First-principles data

## Sn3GeO5 [P2_1, monoclinic]
DFT (r2SCAN) results
stiffness matrix element C11: 74.5 GPa
stiffness matrix element C12: 25.4 GPa
stiffness matrix element C13: 12.2 GPa
stiffness matrix element C22: 55.4 GPa
stiffness matrix element C23: 17.7 GPa
stiffness matrix element C33: 101 GPa